Simulation summary

According to MACE-MPA-0 (machine-learned potential), Sc2MnAgC in P4/mmm (+1.5% shear strain between [001] and [110]) has an energy relative to the unstrained cell of 0.515 meV/atom and a shear stress of 0.695 GPa.
At the r2SCAN+rVV10 level, a self-trapped hole polaron in As2SO6 in P21212 shows a trapping energy of 0.54 eV, a level above valence band of 2.64 eV and a distortion energy of 2.10 eV.
According to r²SCAN, Y2VFeO2Se4 in C2/m (remark: doubtful: the cell isn't fully relaxed) has a density of states within about 0.4 eV of the Fermi level of 0.319 states/eV per atom, a spin polarisation near the Fermi level of 42.87 %, a largest spin moment on one atom of 2.940 μB and an energy of mixing from YVOSe2 and YFeOSe2 in the C2/m structure of -1.604 meV/atom.
According to r²SCAN, tetragonal Ba2MgSi2O7 has a strongest infrared line of 969 cm-1, a strongest infrared line's intensity of 1609 km/mol, a total infrared intensity of 7218 km/mol and a highest polar longitudinal frequency of 1054 cm-1.